Computed values

1. TiV2Al (space group F-43m): r²SCAN convex hull distance ΔE_hull 35 meV atom⁻¹, cohesive energy 4.65 eV atom⁻¹, total DOS at the Fermi energy 0.83 per eV per atom, unrenormalised electronic heat capacity coefficient 7.80 mJ/(mol K²), density ρ 4.83 g cm⁻³
2. Sc2PtP (space group Amm2): r²SCAN convex hull distance ΔE_hull 85 meV atom⁻¹, cohesive energy 5.70 eV atom⁻¹, total DOS at the Fermi energy 0.35 per eV per atom, unrenormalised electronic heat capacity coefficient 3.32 mJ/(mol K²), density ρ 7.25 g cm⁻³, formation energy with SOC -1.410 eV atom⁻¹
3. monoclinic Hf₂Ti₃Ni₂ (space group C2/m): r²SCAN convex hull distance ΔE_hull 70 meV atom⁻¹, cohesive energy 5.37 eV atom⁻¹, total DOS at the Fermi energy 0.67 per eV per atom, unrenormalised electronic heat capacity coefficient 11.06 mJ/(mol K²), density ρ 8.77 g cm⁻³, formation energy with SOC -0.218 eV atom⁻¹
4. orthorhombic Sc₂ZrFeCu₂Al₃ (space group Amm2): r²SCAN convex hull distance ΔE_hull 76 meV atom⁻¹, cohesive energy 4.50 eV atom⁻¹, total DOS at the Fermi energy 0.66 per eV per atom, unrenormalised electronic heat capacity coefficient 14.13 mJ/(mol K²), density ρ 4.95 g cm⁻³
5. tetragonal ScMg₂Zr (space group P4mm): r²SCAN convex hull distance ΔE_hull 0.0 meV atom⁻¹, cohesive energy 3.34 eV atom⁻¹, total DOS at the Fermi energy 0.39 per eV per atom, unrenormalised electronic heat capacity coefficient 3.68 mJ/(mol K²), density ρ 3.31 g cm⁻³
6. orthorhombic V₆CrFe₅ (space group Immm): r²SCAN convex hull distance ΔE_hull 32 meV atom⁻¹, cohesive energy 4.64 eV atom⁻¹, total DOS at the Fermi energy 0.66 per eV per atom, unrenormalised electronic heat capacity coefficient 18.6 mJ/(mol K²), density ρ 6.89 g cm⁻³
7. orthorhombic Ti₃Pd₅ (space group Cmmm): r²SCAN convex hull distance ΔE_hull 52 meV atom⁻¹, cohesive energy 4.90 eV atom⁻¹, total DOS at the Fermi energy 0.74 per eV per atom, unrenormalised electronic heat capacity coefficient 13.92 mJ/(mol K²), density ρ 9.26 g cm⁻³
8. tetragonal CaHfSb (space group P4/nmm): r2SCAN+rVV10 convex hull distance ΔE_hull 75 meV atom⁻¹, cohesive energy 4.70 eV atom⁻¹, total DOS at the Fermi energy 0.29 per eV per atom, unrenormalised electronic heat capacity coefficient 2.04 mJ/(mol K²), density ρ 7.29 g cm⁻³, formation energy with SOC -0.801 eV atom⁻¹
9. hexagonal Y₂VRu₃ (space group P6₃/mmc): r²SCAN convex hull distance ΔE_hull 0.0 meV atom⁻¹, cohesive energy 5.65 eV atom⁻¹, total DOS at the Fermi energy 0.64 per eV per atom, unrenormalised electronic heat capacity coefficient 9.06 mJ/(mol K²), density ρ 8.39 g cm⁻³
10. tetragonal LaPtAuIn₂ (space group P4/nmm): r²SCAN convex hull distance ΔE_hull 41 meV atom⁻¹, cohesive energy 4.36 eV atom⁻¹, total DOS at the Fermi energy 0.55 per eV per atom, unrenormalised electronic heat capacity coefficient 6.45 mJ/(mol K²), density ρ 10.76 g cm⁻³, formation energy with SOC -0.794 eV atom⁻¹
11. tetragonal NbCu₂Zn₃ (space group P4/mmm): r²SCAN convex hull distance ΔE_hull 42 meV atom⁻¹, cohesive energy 3.22 eV atom⁻¹, total DOS at the Fermi energy 0.36 per eV per atom, unrenormalised electronic heat capacity coefficient 5.04 mJ/(mol K²), density ρ 8.49 g cm⁻³
12. tetragonal Pd₅InP (space group P4/mmm): r²SCAN convex hull distance ΔE_hull 0.0 meV atom⁻¹, cohesive energy 4.36 eV atom⁻¹, total DOS at the Fermi energy 0.15 per eV per atom, unrenormalised electronic heat capacity coefficient 2.52 mJ/(mol K²), density ρ 10.37 g cm⁻³
13. Sc4Ir3Pd (space group P4/mmm): r²SCAN convex hull distance ΔE_hull 6 meV atom⁻¹, cohesive energy 6.27 eV atom⁻¹, total DOS at the Fermi energy 0.42 per eV per atom, unrenormalised electronic heat capacity coefficient 7.84 mJ/(mol K²), density ρ 10.63 g cm⁻³, formation energy with SOC -1.059 eV atom⁻¹
14. monoclinic La₄SnAsSe₂ (space group P2/m): r2SCAN+rVV10 convex hull distance ΔE_hull 25 meV atom⁻¹, cohesive energy 5.44 eV atom⁻¹, total DOS at the Fermi energy 0.30 per eV per atom, unrenormalised electronic heat capacity coefficient 5.76 mJ/(mol K²), density ρ 6.18 g cm⁻³, formation energy with SOC -1.841 eV atom⁻¹
15. triclinic Ti₁₃Te₂₄ (space group P1̄): r2SCAN+rVV10 convex hull distance ΔE_hull 5 meV atom⁻¹, cohesive energy 4.19 eV atom⁻¹, total DOS at the Fermi energy 0.51 per eV per atom, unrenormalised electronic heat capacity coefficient 44.8 mJ/(mol K²), density ρ 6.20 g cm⁻³, formation energy with SOC -0.834 eV atom⁻¹
16. tetragonal Ca₂IrPtN (space group P4/mmm): r²SCAN convex hull distance ΔE_hull 70 meV atom⁻¹, cohesive energy 5.14 eV atom⁻¹, total DOS at the Fermi energy 0.28 per eV per atom, unrenormalised electronic heat capacity coefficient 3.25 mJ/(mol K²), density ρ 8.62 g cm⁻³, formation energy with SOC -0.748 eV atom⁻¹
17. monoclinic K₂Np₂TiS₆ (space group C2/m): r2SCAN+rVV10 convex hull distance ΔE_hull 53 meV atom⁻¹, cohesive energy 4.98 eV atom⁻¹, total DOS at the Fermi energy 0.10 per eV per atom, unrenormalised electronic heat capacity coefficient 2.5 mJ/(mol K²), density ρ 4.52 g cm⁻³, formation energy with SOC -1.756 eV atom⁻¹
18. cubic NiMn₅S₈ (space group F4̄3m): r²SCAN convex hull distance ΔE_hull 22 meV atom⁻¹, cohesive energy 4.05 eV atom⁻¹, total DOS at the Fermi energy 0.30 per eV per atom, unrenormalised electronic heat capacity coefficient 9.9 mJ/(mol K²), density ρ 3.94 g cm⁻³
19. cubic TiNbRu₂ (space group Fm3̄m): r²SCAN convex hull distance ΔE_hull 43 meV atom⁻¹, cohesive energy 6.46 eV atom⁻¹, total DOS at the Fermi energy 0.84 per eV per atom, unrenormalised electronic heat capacity coefficient 7.88 mJ/(mol K²), density ρ 9.42 g cm⁻³
20. trigonal CuSbTeO₆ (space group P3̄1c): r²SCAN convex hull distance ΔE_hull 121 meV atom⁻¹, cohesive energy 3.90 eV atom⁻¹, total DOS at the Fermi energy 0.21 per eV per atom, unrenormalised electronic heat capacity coefficient 4.50 mJ/(mol K²), density ρ 6.20 g cm⁻³, formation energy with SOC -1.028 eV atom⁻¹
21. orthorhombic Ti₂TaC₃ (space group Pnma): r²SCAN convex hull distance ΔE_hull 0.0 meV atom⁻¹, cohesive energy 7.64 eV atom⁻¹, total DOS at the Fermi energy 0.25 per eV per atom, unrenormalised electronic heat capacity coefficient 3.48 mJ/(mol K²), density ρ 8.25 g cm⁻³, formation energy with SOC -0.948 eV atom⁻¹
22. monoclinic Ta₂NbPt₈ (space group C2/m): r²SCAN convex hull distance ΔE_hull 63 meV atom⁻¹, cohesive energy 6.87 eV atom⁻¹, total DOS at the Fermi energy 0.41 per eV per atom, unrenormalised electronic heat capacity coefficient 10.7 mJ/(mol K²), density ρ 19.15 g cm⁻³, formation energy with SOC -0.687 eV atom⁻¹
23. YCrFeSi2 (space group I-4m2): r²SCAN convex hull distance ΔE_hull 30 meV atom⁻¹, cohesive energy 4.86 eV atom⁻¹, total DOS at the Fermi energy 0.39 per eV per atom, unrenormalised electronic heat capacity coefficient 4.60 mJ/(mol K²), density ρ 5.30 g cm⁻³
24. tetragonal Y₄NiAl₃ (space group P4/mmm): r²SCAN convex hull distance ΔE_hull 71 meV atom⁻¹, cohesive energy 4.39 eV atom⁻¹, total DOS at the Fermi energy 0.35 per eV per atom, unrenormalised electronic heat capacity coefficient 6.56 mJ/(mol K²), density ρ 4.60 g cm⁻³